DFT results

compound  symmetry  method  average distance from Zr to its 14 nearest neighbors [Å]
Hf2ZrTi3Nb3Pd3  Cmm2  r2SCAN  3.064